Simulation summary

r²SCAN+rVV10 predicts that Tm2TbCs3Se6 (C2/m) has a formation energy per atom of -2.03 eV per atom.
r²SCAN predicts that GaPt7 (Fm-3m) has a formation energy per atom of -0.23 eV per atom.
r²SCAN+rVV10 gives Na2PbGeBr6 (R3) a formation energy per atom of -1.17 eV per atom.
r²SCAN gives InZn2Ca8 (Imm2) a formation energy per atom of -0.20 eV per atom.
r²SCAN+U gives double perovskite OsNiBa2O6 a formation energy per atom of -2.15 eV per atom.
HSE06 gives indium pyrosilicate (Fd-3m) a formation energy per atom of -2.22 eV per atom.
r²SCAN predicts that ordered TiMoS2.5Se1.5 (P3m1) (remark: doubtful: it includes the strain energy of another functional's geometry) has a formation energy per atom of -1.07 eV per atom.
MACE-MPA-0 (machine-learned potential) gives InCo3N (Pm-3m) a formation energy per atom of -0.03 eV per atom.
r²SCAN predicts that Ni3NbSe4 (P-43m) has a formation energy per atom of -0.51 eV per atom.
r²SCAN gives Cs2ZnPb (Cmcm) a formation energy per atom of -0.23 eV per atom.
HSE06 gives V2WO6 (C2) (remark: not the ground state; doubtful: it includes the strain energy of another functional's geometry) a formation energy per atom of -2.29 eV per atom.
r²SCAN+rVV10 gives elemental bismuth (Cmce) a formation energy per atom of 0.04 eV per atom.
r²SCAN predicts that RuY5 (P4/mmm) has a formation energy per atom of -0.10 eV per atom.
PBEsol predicts that RhAsTe (P21/c) has a formation energy per atom of -0.51 eV per atom.
r²SCAN+rVV10 predicts that Sn3AsTeS (P21/m) has a formation energy per atom of -0.19 eV per atom.
r²SCAN predicts that Sc6Se2S3 (C2/m) has a formation energy per atom of -1.83 eV per atom.